DFT results

r²SCAN+SOC gives KHgP₃O₉ (space group No. 19) an Eg (r2SCAN+SOC) of 3.69 eV.
r²SCAN+SOC gives ordered Mg₀.₅Cd₀.₅Te₀.₂₅Se₀.₇₅ (space group No. 5) an Eg (r2SCAN+SOC) of 1.87 eV.
r²SCAN+SOC predicts that NbSeSCl2 (space group P-1) has an Eg (r2SCAN+SOC) of 1.54 eV.
r²SCAN+SOC predicts that Rb₂Sn(PO₄)₂ (space group No. 147) has an Eg (r2SCAN+SOC) of 4.73 eV.
r²SCAN+SOC gives SrBe₂N₂ (space group No. 140) an Eg (r2SCAN+SOC) of 2.34 eV.
r²SCAN+SOC gives C₁₂H₁₄FeN₂O₂S₂ (space group No. 2) an Eg (r2SCAN+SOC) of 2.09 eV.
r²SCAN+SOC predicts that MgHfF₆ (space group No. 148) has an Eg (r2SCAN+SOC) of 8.47 eV.
r²SCAN+SOC predicts that CaAg2O4 (space group Pbcm) has an Eg (r2SCAN+SOC) of 1.03 eV.
r²SCAN+SOC gives Bi₄MgO₉ (space group No. 13) an Eg (r2SCAN+SOC) of 1.59 eV.
r²SCAN+SOC gives KCaAsO4·8H2O (space group Amm2) an Eg (r2SCAN+SOC) of 5.14 eV.
r²SCAN+SOC gives C₁₂H₈P₈ (space group No. 2) an Eg (r2SCAN+SOC) of 2.21 eV.
r²SCAN+SOC gives SiTeCl (space group No. 12) an Eg (r2SCAN+SOC) of 1.68 eV.